Calculated properties

With r2SCAN+rVV10 and r2SCAN, we obtain for CsCl-type SrTe an electron Fröhlich coupling constant of 1.71, a polaron binding energy E_pol (electron) of 32 meV, an e⁻ polaron eff. mass of 0.51 m₀, a hole Fröhlich parameter α_h of 1.62, a stabilisation energy of the hole polaron of 31 meV and a polaronic hole mass of 0.41 m₀.
Calculations on tetragonal Sr4As2O (I4/mmm, tetragonal) with r2SCAN+rVV10 and r2SCAN yield an electron Fröhlich coupling constant of 1.60, a polaron binding energy E_pol (electron) of 39 meV, an e⁻ polaron eff. mass of 0.39 m₀, a hole Fröhlich parameter α_h of 2.79, a stabilisation energy of the hole polaron of 69 meV and a polaronic hole mass of 2.3 m₀.
Calculations on α-Ga2O3 with r²SCAN yield an electron Fröhlich coupling constant of 1.18, a polaron binding energy E_pol (electron) of 96 meV, an e⁻ polaron eff. mass of 0.32 m₀, a hole Fröhlich parameter α_h of 3.42, a stabilisation energy of the hole polaron of 287 meV and a mean energy of the longitudinal polar phonons of 80 meV.
Calculations on MgPSeS2 (C2/m) with r2SCAN+rVV10 and r2SCAN yield an electron Fröhlich coupling constant of 0.915, a polaron binding energy E_pol (electron) of 38 meV, an e⁻ polaron eff. mass of 0.74 m₀, a hole Fröhlich parameter α_h of 1.12, a stabilisation energy of the hole polaron of 47 meV and a polaronic hole mass of 1.2 m₀.
With r²SCAN, we obtain for NaLi3(NH2)4 (I-4) an electron Fröhlich coupling constant of 2.44, a polaron binding energy E_pol (electron) of 159 meV, an e⁻ polaron eff. mass of 0.90 m₀, a hole Fröhlich parameter α_h of 9.66 and a mean energy of the longitudinal polar phonons of 63 meV.
Calculations on scheelite-type ScVO4 with r²SCAN yield an electron Fröhlich coupling constant of 3.88, a polaron binding energy E_pol (electron) of 319 meV, a hole Fröhlich parameter α_h of 3.21 and a stabilisation energy of the hole polaron of 260 meV.
With r²SCAN, we obtain for tetragonal Li4SrN2 (I41/amd, tetragonal) an electron Fröhlich coupling constant of 0.805, a polaron binding energy E_pol (electron) of 46 meV, an e⁻ polaron eff. mass of 0.35 m₀ and a mean energy of the longitudinal polar phonons of 57 meV.
Calculations on AgMg2InS4 (I-42m) with r²SCAN yield an electron Fröhlich coupling constant of 0.655, a polaron binding energy E_pol (electron) of 28 meV, an e⁻ polaron eff. mass of 0.27 m₀, a hole Fröhlich parameter α_h of 1.53 and a stabilisation energy of the hole polaron of 66 meV.
Calculations on monoclinic BiSe2 (C2/m, monoclinic) with r2SCAN+rVV10 and r2SCAN yield an electron Fröhlich coupling constant of 0.637, a polaron binding energy E_pol (electron) of 11 meV, an e⁻ polaron eff. mass of 0.19 m₀ and a mean energy of the longitudinal polar phonons of 17 meV.
Calculations on 4H-AlN with r²SCAN yield an electron Fröhlich coupling constant of 0.831, a polaron binding energy E_pol (electron) of 95 meV, an e⁻ polaron eff. mass of 0.53 m₀, a hole Fröhlich parameter α_h of 1.73 and a stabilisation energy of the hole polaron of 201 meV.
Calculations on rhombohedral NaBa3NbO6 (R-3c, rhombohedral) with r²SCAN yield an electron Fröhlich coupling constant of 3.33, a polaron binding energy E_pol (electron) of 214 meV, an e⁻ polaron eff. mass of 2.4 m₀, a hole Fröhlich parameter α_h of 6.62 and a mean energy of the longitudinal polar phonons of 61 meV.
With r²SCAN, we obtain for orthorhombic Tl3ThF7 (Cmcm, orthorhombic) an electron Fröhlich coupling constant of 4.17, a polaron binding energy E_pol (electron) of 143 meV and a mean energy of the longitudinal polar phonons of 33 meV.
Calculations on tetragonal Ba4SrSn5O15 (P4/mmm, tetragonal) with r²SCAN yield an electron Fröhlich coupling constant of 1.43, a polaron binding energy E_pol (electron) of 78 meV, an e⁻ polaron eff. mass of 0.27 m₀ and a mean energy of the longitudinal polar phonons of 53 meV.
Calculations on cubic ThO2 (Fm-3m, cubic) with r²SCAN yield an electron Fröhlich coupling constant of 3.66, a polaron binding energy E_pol (electron) of 276 meV, a hole Fröhlich parameter α_h of 2.73, a stabilisation energy of the hole polaron of 202 meV, a polaronic hole mass of 2.3 m₀ and a mean energy of the longitudinal polar phonons of 71 meV.
Calculations on orthorhombic Zn2SiO4 (Pbca, orthorhombic) with r²SCAN yield an electron Fröhlich coupling constant of 1.82, a polaron binding energy E_pol (electron) of 112 meV, an e⁻ polaron eff. mass of 0.52 m₀ and a mean energy of the longitudinal polar phonons of 60 meV.
With r²SCAN, we obtain for rhombohedral CaMgSe2 (R-3m, rhombohedral) an electron Fröhlich coupling constant of 1.49, a polaron binding energy E_pol (electron) of 55 meV, an e⁻ polaron eff. mass of 0.59 m₀, a hole Fröhlich parameter α_h of 1.68, a stabilisation energy of the hole polaron of 62 meV and a polaronic hole mass of 0.78 m₀.